Computed values

r²SCAN+U run on Bi3LuO6 [P21/m, No. 11] finished: net magnetic moment per formula unit = 0.00 μB
HSE06 hybrid DFT run on Mn2Ge2STe3 [R3m, No. 160] (remark: not the ground state) finished: net magnetic moment per formula unit = 10.0 μB
PBE+U run on FeK3Si2O7 [P63/mmc, No. 194] (remark: another spin order may be lower) finished: net magnetic moment per formula unit = 5.00 μB
PBE+U run on K2Cr2MnO7 [P21] finished: net magnetic moment per formula unit = 0.00 μB
r2SCAN meta-GGA run on NbScN2 [R-3m, No. 166] finished: net magnetic moment per formula unit = 0.00 μB
r2SCAN meta-GGA run on samsonite (MnAg4Sb2S6) finished: net magnetic moment per formula unit = 0.00 μB
r²SCAN+rVV10 run on ScBiTe3 [R3m, No. 160] finished: net magnetic moment per formula unit = 0.00 μB
DFT (PBE) run on Al2Nb4TiSi [I4/mcm, No. 140] finished: net magnetic moment per formula unit = 0.00 μB
r²SCAN+rVV10 run on Sr2Au3Bi [P21/m] finished: net magnetic moment per formula unit = 0.00 μB
DFT (PBEsol) run on Ni6MnTiSc4 [P-3m1, No. 164] (remark: another spin order may be lower) finished: net magnetic moment per formula unit = 3.04 μB
r2SCAN meta-GGA run on A15 AuTa3 (remark: the magnetic order is undecided) finished: net magnetic moment per formula unit = 0.43 μB
r2SCAN meta-GGA run on AuPO4 [C2/c, No. 15] finished: net magnetic moment per formula unit = 0.00 μB